- Sc2CF2 [R-3m], +2.25% shear strain between [11-20] and [0001]: rev-vdW-DF2 (remark: doubtful) hole effective mass (harmonic mean over directions) 1.069 m0
- K3Y2InSe6 [C2/m]: r2SCAN+rVV10 electric field gradient V_zz at Y 1.42 ×10²¹ V/m², electric field gradient asymmetry η at the yttrium nucleus 0.00, electric field gradient V_zz at In -0.192 ×10²¹ V/m², electric field gradient asymmetry η at the indium nucleus 0.18, magnitude of C_Q(In) 3.59 MHz, highest pure quadrupole resonance frequency of indium 0.597 MHz
- non-crystalline In10Ge5S85 (at.%): r2SCAN+rVV10 (remark: a learned potential made the glass; its conductivities tend to be high) Cahill-Pohl lower limit to the thermal conductivity at 300 K 0.35 W/(m·K), high-temperature amorphous limit of thermal conductivity (Cahill–Pohl) 0.36 W/(m·K), longitudinal sound velocity 2.77 km/s, transverse speed of sound 1.49 km/s
- B2OS2 [#160]: rev-vdW-DF2 magnetic moment 0.00 μB/atom
- In2Ga3P4As [#8], (010) surface, 4.0 Å thick film: r²SCAN CBM depth below vacuum 3.57 eV
- Ti4VRu3 intermetallic [#47]: r²SCAN C44 121 GPa, C55 86.5 GPa, C66 84.9 GPa
- zinc gallium aluminum selenide (ZnGaAlSe4) [#82], n-type carriers: HSE06 + spin-orbit coupling maximum PF/τ at 300 K 2.9 ×10¹⁰ W/(m K² s), maximum PF/τ at 600 K 13 ×10¹⁰ W/(m K² s), maximum PF/τ at 900 K 31 ×10¹⁰ W/(m K² s)
- trigonal beryllium fluoride (10-10)/tetragonal copper gallium diselenide (101): r2SCAN+rVV10 with HSE06 band edges valence-band offset (BeF2 minus CuGaSe2) -6.62 eV, conduction-band offset (BeF2 minus CuGaSe2) 3.08 eV